First-principles data

We ran r2SCAN on Pd15Sn4Te (P4/mmm) and found that its formation energy relative to the convex hull is 23 meV per atom, its atomisation energy per atom is 4.27 eV per atom, its electronic density of states at the Fermi level N(EF) is 0.25 per eV per atom, its Sommerfeld constant without mass enhancement is 12.0 mJ/(mol K²), its crystal density is 11.29 g cm⁻³ and its formation energy E_f calculated with spin–orbit coupling (SOC) is -0.426 eV per atom.

When Al7 Ca3 Ni2 (R-3m) is calculated with r2SCAN, the formation energy relative to the convex hull is 38 meV per atom, the atomisation energy per atom is 3.82 eV per atom, the electronic density of states at the Fermi level N(EF) is 0.49 per eV per atom, the Sommerfeld constant without mass enhancement is 13.9 mJ/(mol K²) and the crystal density is 3.17 g cm⁻³.

When Ag1 Br5 K1 Mn1 (C2/c) is calculated with r2SCAN+U+rVV10, the formation energy relative to the convex hull is 70 meV per atom, the electronic density of states at the Fermi level N(EF) is 0.11 per eV per atom, the Sommerfeld constant without mass enhancement is 2.08 mJ/(mol K²) and the crystal density is 4.02 g cm⁻³.

We ran r2SCAN on Ba6 In5 (Immm) and found that its formation energy relative to the convex hull is 51 meV per atom, its atomisation energy per atom is 2.69 eV per atom, its electronic density of states at the Fermi level N(EF) is 0.41 per eV per atom, its Sommerfeld constant without mass enhancement is 10.6 mJ/(mol K²) and its crystal density is 5.01 g cm⁻³.

We ran r2SCAN on Sc1 Zn11 (I41/amd) and found that its formation energy relative to the convex hull is 21 meV per atom, its atomisation energy per atom is 1.84 eV per atom, its electronic density of states at the Fermi level N(EF) is 0.22 per eV per atom, its Sommerfeld constant without mass enhancement is 6.2 mJ/(mol K²) and its crystal density is 7.11 g cm⁻³.

When Fe1 Ir2 (I41/amd) is calculated with r2SCAN, the formation energy relative to the convex hull is 49 meV per atom, the atomisation energy per atom is 6.40 eV per atom, the electronic density of states at the Fermi level N(EF) is 0.74 per eV per atom, the Sommerfeld constant without mass enhancement is 5.19 mJ/(mol K²), the crystal density is 17.84 g cm⁻³ and the formation energy E_f calculated with spin–orbit coupling (SOC) is -0.097 eV per atom.

We ran r2SCAN on As1 Ir1 Sr1 (P213) and found that its formation energy relative to the convex hull is 0.0 meV per atom, its atomisation energy per atom is 4.83 eV per atom, its electronic density of states at the Fermi level N(EF) is 0.21 per eV per atom, its Sommerfeld constant without mass enhancement is 1.47 mJ/(mol K²), its crystal density is 8.42 g cm⁻³ and its formation energy E_f calculated with spin–orbit coupling (SOC) is -0.882 eV per atom.

We ran r2SCAN on Al2 Au7 Cu2 (C2/m) and found that its formation energy relative to the convex hull is 39 meV per atom, its atomisation energy per atom is 3.71 eV per atom, its electronic density of states at the Fermi level N(EF) is 0.30 per eV per atom, its Sommerfeld constant without mass enhancement is 7.8 mJ/(mol K²), its crystal density is 13.97 g cm⁻³ and its formation energy E_f calculated with spin–orbit coupling (SOC) is -0.181 eV per atom.

We ran r2SCAN+rVV10 on S18 Sb11 (P1) and found that its formation energy relative to the convex hull is 84 meV per atom, its atomisation energy per atom is 3.19 eV per atom, its electronic density of states at the Fermi level N(EF) is 0.20 per eV per atom, its Sommerfeld constant without mass enhancement is 13.3 mJ/(mol K²), its crystal density is 4.32 g cm⁻³ and its formation energy E_f calculated with spin–orbit coupling (SOC) is -0.209 eV per atom.

We ran r2SCAN on Mg2 Rh4 Sn1 Ti1 (P4/mmm) and found that its formation energy relative to the convex hull is 3 meV per atom, its atomisation energy per atom is 4.89 eV per atom, its electronic density of states at the Fermi level N(EF) is 0.27 per eV per atom, its Sommerfeld constant without mass enhancement is 5.04 mJ/(mol K²), its crystal density is 8.68 g cm⁻³ and its formation energy E_f calculated with spin–orbit coupling (SOC) is -0.746 eV per atom.

We ran r2SCAN on Ca1 Sc3 Se4 (Cmmm) and found that its formation energy relative to the convex hull is 60 meV per atom, its atomisation energy per atom is 4.93 eV per atom, its electronic density of states at the Fermi level N(EF) is 0.59 per eV per atom, its Sommerfeld constant without mass enhancement is 11.12 mJ/(mol K²) and its crystal density is 4.73 g cm⁻³.

When LaPd2Au (R-3m) is calculated with r2SCAN, the formation energy relative to the convex hull is 86 meV per atom, the atomisation energy per atom is 4.62 eV per atom, the electronic density of states at the Fermi level N(EF) is 0.39 per eV per atom, the Sommerfeld constant without mass enhancement is 3.64 mJ/(mol K²), the crystal density is 10.71 g cm⁻³ and the formation energy E_f calculated with spin–orbit coupling (SOC) is -0.735 eV per atom.